DFT results

RhScTi in P4/nmm, No. 129 by r2SCAN meta-GGA -> dNN(Ti–Rh) 2.67 Å, dNN(Sc–Rh) 2.79 Å
calcium bichromate (CaCr2O7) in P2_1, No. 4 by r2SCAN meta-GGA -> number of electrons in occupied 3d states per Cr atom 3.9, centroid of the occupied Cr 3d PDOS (E_VBM = 0) -3.71 eV, number of electrons in occupied 2p states per O atom 4.7, centroid of the occupied O 2p PDOS (E_VBM = 0) -2.19 eV
F6MnPt in R-3, No. 148, (0001) facet, top layer a half-occupied layer of Mn, then 3 F, from the bulk band edges by HSE06 hybrid DFT -> surface IP 9.4 eV
C15H11N3O3 in P-1 by r2SCAN+rVV10 -> number of electrons in occupied 2p states per C atom 2.8, centroid of the occupied C 2p PDOS (E_VBM = 0) -4.76 eV, number of electrons in occupied 1s states per H atom 0.7, centroid of the occupied H 1s PDOS (E_VBM = 0) -5.44 eV, number of electrons in occupied 2p states per O atom 4.5, centroid of the occupied O 2p PDOS (E_VBM = 0) -3.43 eV
Al3AuHf2 in R-3m, No. 166 by r2SCAN meta-GGA -> volume 17 Å³/atom
CaO9P2Ti2 in Pnma, No. 62 by HSE06 hybrid DFT -> magnitude of the largest Ti magnetic moment within atomic spheres 0.72 μB
CdMgSeTe in R3m, No. 160 by r2SCAN+rVV10 -> phonon cut-off frequency ν_max 280 1/cm, maximum ωLO(Γ) 279 1/cm, average phonon frequency 141 1/cm, θD (from mean phonon frequency) 271 K, largest phonon DOS gap 40 1/cm, ZPE 26.2 meV atom⁻¹
Mg2Al3InSe8 in R-3m by DFT (PBEsol) (remark: doubtful) -> average ε∞ 7.342, mean long-wavelength refractive index 2.709
O9Sc2Ti3 in C2/c, No. 15 by r2SCAN meta-GGA -> shear modulus G 81 GPa, elastic modulus 213 GPa
In2O6VZn in P1, No. 1 by r2SCAN+U -> valence band edge splitting ΔEv between spin channels 1.12 eV, width of the fully spin-polarized energy window above the CBM 0.51 eV
Cr2OSBr2 in Pmmn, at 1.5 GPa by DFT-LDA -> maximum local spin moment 3.254 μB
hexagonal tripotassium bismuthide in P6_3/mmc, No. 194 by r2SCAN+rVV10 -> energy above hull (E_hull) 0.0 meV atom⁻¹, cohesive energy 1.84 eV per atom, density 3.07 g/cm³, formation energy per atom including spin-orbit coupling -0.499 eV per atom [measured: density 2.98 g/cm³ (hexagonal, calculated density), formation enthalpy -54.1 kcal/mol (Na3Bi type, 298 K)]
AgCl6NaPu in P-31c, No. 163 by r2SCAN+rVV10 -> net magnetization 0.20 T
MgN2Ti in Pmmn, No. 59 by EV93 (remark: doubtful) -> electron effective mass m* 0.41 mₑ
MnS4Sn2 in Imma, No. 74 by r2SCAN meta-GGA -> Drude plasma frequency 2.56 eV, √⟨v_F²⟩ 3.94 ×10⁵ m/s, product of resistivity and mean free path 32.4 ×10⁻¹⁶ Ω m², min. plasma freq. 1.98 eV, maximum plasma frequency 3.29 eV, resistivity × MFP along the best axis 21.2 ×10⁻¹⁶ Ω m²
CuSc3Zn2 in P4/mmm, No. 123 by r2SCAN meta-GGA -> B0 87 GPa